Simulation summary

ordered Rb0.5Na0.5H [Amm2] by r2SCAN → mean nearest-neighbour (NN) distance of rubidium for a coordination number of 6 2.873 Å